V₄Cr₅ [I4/mmm]
functional: PBEsol
cell volume V (Z = 2): 213.1 Å³

VGe2 [P6222]
functional: r2SCAN-L
volume of the unit cell (Z = 3): 132.1 Å³
volume per atom: 14.68 Å³

BaCaBiTaO₆ [R3]
functional: PBEsol
volume of the conventional unit cell (hexagonal axes, Z = 3): 444.5 Å³

Ca₄SbAsO [I4mm]
functional: r2SCAN+rVV10
unit cell volume (14 atoms): 336.1 Å³
volume per atom: 24.01 Å³

Ta6InSb [Pm-3]
functional: r2SCAN
volume of the conventional unit cell: 147.8 Å³
number of atoms in the cell: 8
volume per atom: 18.48 Å³

ZnAl₆SiN₈ [Pm]
functional: MACE-MPA-0+D3(BJ) (machine-learned potential)
unit-cell volume: 167.2 Å³
number of atoms in the cell: 16

In₃AlP₂As₂ [Fmm2]
functional: SevenNet-0 (machine-learned potential)
volume of the unit cell: 839.2 Å³
number of formula units Z: 4
volume per atom: 26.23 Å³

IrPTe [Pmn21]
functional: SOGGA
unit cell volume: 112.3 Å³
number of atoms in the cell: 6